Simulation summary

Sr2IrPt3Ga4 (P-4m2, no. 115) by DFT (r2SCAN) → volume of the unit cell (Z = 1) 194.4 Å³, volume per atom 19.44 Å³
MgZn3O4 (Cm, no. 8) by MACE-MPA-0+D3(BJ) (machine-learned potential) → unit cell volume 193.1 Å³, number of formula units Z 2
Y4SnTe3 (I4/mmm, no. 139) by r2SCAN+rVV10 → cell volume 468.2 Å³, number of formula units Z 2
Ga3AlAs3Sb (Cm) by GFN1-xTB (tight binding) → unit-cell volume 393.0 Å³, number of formula units Z 2, volume per atom 24.56 Å³
BaCdP2O7 (P-1) by r2SCAN+rVV10 → unit-cell volume (22 atoms) 293.7 Å³
IrPt2Al4 (C2/m, no. 12) by HSEsol → cell volume V 207.6 Å³, number of atoms in the cell 14
Ta4Nb3 (P6/mmm, no. 191) by DFT (r2SCAN) → conventional cell volume (7 atoms) 129.1 Å³
Tm3NiB4 (Immm, no. 71) by DFT (PBE) → volume of the conventional unit cell 238.4 Å³, number of atoms in the cell 16, volume per atom 14.90 Å³
Na6FeS4 (P63mc) by DFT (r2SCAN) → volume of the conventional unit cell 471.7 Å³, number of formula units Z 2, volume per atom 21.44 Å³
Mn5Co8Al3 (R-3m, no. 166) by DFT (r2SCAN) → volume of the unit cell (hexagonal axes) 558.7 Å³, number of formula units Z 3, volume per atom 11.64 Å³
CsMgI3 (P6_3/mmc, no. 194) by hybrid DFT (HSE06) → conventional cell volume (Z = 2) 427.3 Å³
Zr4PdSi4 (C2/m) by PET-OMat-S (machine-learned potential) → volume of the conventional unit cell 313.2 Å³, number of formula units Z 2